Computed values

KZnP [No. 198]; r²SCAN; total magnetic moment per atom: 0.00 μ_B/atom
YSeI [No. 59]; r2SCAN+rVV10; volume: 35.1 Å^3/atom
Zr2VCN2 [No. 156], keeping the Ti2VCN2 lattice; GGA-PBEsol; calculated band gap: 0.00 eV
Li4Sr3Si2N6 [No. 12]; evGW0 from r2SCAN; minimum direct band gap (evGW0): 4.01 eV
LaBeSi [I41md]; r²SCAN; volume: 20.4 Å^3/atom
threefold-coordinated oxygen vacancy adjacent to Sc in HfO2 at Δμ(O) = −1 eV; VASP (PBEsol, Makov-Payne); first-electron thermal trap depth below the CBM: 1.11 eV; E_relax for the first trapped electron: 1.04 eV; E_bind: 0.920 eV
NaCl-type barium oxide; HSE; calculated min. direct gap: 3.32 eV; vs experiment: smallest direct gap = 3.98 eV (NaCl type, single crystal, 2 K, direct gap at X point)
NaZn3 [No. 221]; PBE+D3(BJ) (remark: without LO-TO splitting); top zone-centre optical mode: 249 cm⁻¹
AsClF4 [No. 59]; rev-vdW-DF2; volume: 19.0 Å^3/atom
β-zirconium nitride iodide; r2SCAN+D4; conduction-band effective mass: 0.85 m0
Ba5Co5O14 [No. 164]; r2SCAN+U; calculated min. direct gap: 1.23 eV
ZnH(BF4) [No. 15]; HSE06+D3; calculated band gap: 6.55 eV
NaNbSe2 [No. 194]; HSE; calculated min. direct gap: 1.53 eV
Cs2CrO3 [No. 63]; r2SCAN+U; density: 4.52 g/cm^3
PbZnTe2 [No. 186]; PBE+D3(BJ); E_form: -0.16 eV per atom
NbSbHTe [No. 160]; GGA-PBE; volume: 21.4 Å^3/atom